| Crystal | Space group | Functional | Formation energy [eV atom⁻¹] |
|---|---|---|---|
| TaWRu6 | P4/mmm | AM05 | -0.09 |